Simulation summary

HSE06 predicts that TiV3In2Ge2 (P3m1) has a volume of the conventional unit cell of 140.2 Å³ and a number of formula units Z of 1.